monoclinic Ni2GeSi in P2_1/m was studied in optB86b-vdW, where its cell volume equals 102.9 Å³, its number of formula units Z equals 2 and its volume per atom equals 12.87 Å³.
tetragonal TiAgIn2 in P4/mmm was studied in r2SCAN, where its conventional cell volume (4 atoms) equals 77.40 Å³.
Zr4In2BO in P-3m1 was studied in PET-OMat-S (machine-learned potential), where its cell volume (8 atoms) equals 151.3 Å³ and its volume per atom equals 18.91 Å³.
hexagonal CsIrH3 in P6_3/mmc was studied in r2SCAN, where its cell volume V equals 176.7 Å³, its number of formula units Z equals 2 and its volume per atom equals 17.67 Å³.
Within MACE-MPA-0 (machine-learned potential), cubic Ba2ZnMoO6 in Fm-3m is found to have a cell volume (40 atoms) of 557.2 Å³.
tetragonal Ag2CuIn in P4/mmm was studied in HSE03, where its unit cell volume (Z = 1) equals 69.34 Å³.
Within BEEF-vdW, monoclinic Ni4AuAgIn6 in P2/m is found to have a volume of the conventional unit cell of 240.6 Å³ and a number of atoms in the cell of 12.
Within PBE, hexagonal ZrW4C5 in P6_3/mmc is found to have a conventional cell volume of 221.0 Å³ and a number of formula units Z of 2.